| formula | space group | case | method | result |
|---|---|---|---|---|
| TaCrRh₆ | P4/mmm | - | DFT-r2SCAN | plasma frequency 4.39 eV; rms Fermi velocity 3.69 ×10⁵ m/s; resistivity times mean free path 10.3 ×10⁻¹⁶ Ω m²; lowest plasma frequency 4.11 eV; highest plasma frequency 4.89 eV; resistivity times mean free path along best axis 8.19 ×10⁻¹⁶ Ω m² |
| PrH₂Cl | R3̄m | - | r²SCAN+rVV10 | electron mass (in the ab plane) 0.87 m_e; electron mass (along c) 5.0 m_e |
| Sr₂IrPdIn₄ | Amm2 | - | DFT-r2SCAN | field gradient Vzz (Pd) 7.47 ×10²¹ V/m²; field gradient's asymmetry (Pd) 0.16; quadrupole coupling size (Pd) 119 MHz; highest NQR line (Pd) 35.6 MHz |
| Rb₂Cu₂HfSe₄ | C2/m | - | DFT-HSE06 | calculated least direct gap 0.64 eV; calculated band gap with spin-orbit coupling 0.63 eV; calculated least direct gap with spin-orbit coupling 0.63 eV |
| Ti₄CoPd | P4/mmm | - | DFT-r2SCAN | formation energy -0.37 eV per atom |
| HfZrRh₂Sb₂ | R3m | temperature: 300 K | DFT-r2SCAN | cubic forces at classical thermal displacements percent of harmonic 13; four phonon percent of heat carrying phonons scattering 4; tunnelling percent of conductivity 0.00 |
| Tb₂Cu₂In | P4/mbm | - | DFT-r2SCAN | reflectance (450 nm) 46 %; reflectance (550 nm) 44 %; reflectance (633 nm) 52 %; reflectance (650 nm) 53 % |
| TaTiW₄Mo₂ | P4̄m2 | - | PET-MAD-S 1.6 (machine-learned potential) | lowest optical phonon at the zone centre (negative if imaginary) 118.5 cm⁻¹ |
| BaCu2Te2 | Pnma | - | HSE06+D3 | calculated band gap 1.15 eV |
| K₂Ge₃Cl₈ | C2/m | - | r²SCAN+rVV10 | mean Bader basin volume (K) 21.3 Å³; mean Bader basin volume (Ge) 16.6 Å³; mean Bader basin volume (Cl) 32.8 Å³ |
| TiFe₄Ni₁₅ | P4/mmm | - | DFT-r2SCAN | states at the Fermi level per eV per atom of its element (Ti 3d) 0.34; states at the Fermi level per eV per atom of its element (Fe 3d) 0.25; states at the Fermi level per eV per atom of its element (Ni 3d) 0.61 |
| Mg₂MnSnO₆ | R3 | temperature: 300 K | r²SCAN+U | cubic forces at classical thermal displacements percent of harmonic 14; four phonon percent of heat carrying phonons scattering 2; tunnelling percent of conductivity 2 |